First-principles data

Crystal, Space group, Theory, Remark, Result
tetragonal As₅Ga₇Sb₂, "I4̄m2, No. 119", CAM-B3LYP, "doubtful: the k-mesh, or the interpolation on it, may be too coarse", calculated minimum direct energy gap 4.638 eV
monoclinic germanium arsenide, "C2/m, No. 12", r2SCAN+D4, -, exfoliation energy per unit area 16.6 meV/Å²